Holes in Al(TeO3)F [P21/c] was studied in r2SCAN + spin-orbit coupling, where its Seebeck coefficient at 600 K and a carrier concentration of 1e+18 cm⁻³ equals 728 μV/K, its Seebeck coefficient at 600 K and a carrier concentration of 1e+19 cm⁻³ equals 530 μV/K, its Seebeck coefficient at 600 K and a carrier concentration of 1e+20 cm⁻³ equals 333 μV/K and its Seebeck coefficient at 600 K and a carrier concentration of 1e+21 cm⁻³ equals 151 μV/K.